Calculations on orthorhombic Sc2Se3(001)/yellow TlI(001) with r2SCAN+rVV10 yield a work of separation of 0.537 J/m², a shortest distance across of 2.95 Å and an interface dipole of 0.604 eV.
With r²SCAN, we obtain for Ca5Au4Ga (P4/mmm, tetragonal) a mean Bader charge (Ca) of 1.37 e, a mean Bader charge (Au) of -1.40 e and a mean Bader charge (Ga) of -1.28 e.
Calculations on Ba2Sr2Mg3 (R-3m) with r²SCAN yield an energy above hull of 106 meV/atom, a cohesive energy of 1.80 eV/atom and a density of 2.77 g/cm³.
Calculations on Rb2U2SnTe6 (C2/m, monoclinic) with r2SCAN+rVV10 yield a hole mass (along a) of 4.2 m_e.
With a photovoltaic cell's simulation (drift-diffusion, with HSE06's gap and AMSET on r2SCAN's bands), we obtain for HgZnSeS (R3m, rhombohedral) a cell efficiency under the lamp of 11.6 %, a fill factor under the lamp of 65 %, a short-circuit current per watt under the lamp of 448 mA/W and an open-circuit voltage under the lamp of 0.40 V.
Calculations on Ba2CrSe4 (Pnma) with r2SCAN+rVV10 yield a hole mass (along b) of 0.73 m_e, a hole mass (along c) of 0.99 m_e and a hole mass (along a) of 1.5 m_e.
With HSE, we obtain for AlIrO4 (Cmmm, orthorhombic) a sizes of the largest moments within atomic spheres (Ir) of 0.85 μB and a sizes of the largest moments within atomic spheres (O) of 0.15 μB.
Calculations on N on O's site in CaSe2O5 (Pbca) (site 8c at 0.24 0.13 0.77) with r2SCAN with HSE06 band edges yield a unpaired electrons (charge +3) of 0.00, a unpaired electrons (charge +2) of 1, a unpaired electrons (charge +1) of 0.00, a unpaired electrons (charge 0) of 1 and a unpaired electrons (charge -1) of 0.00.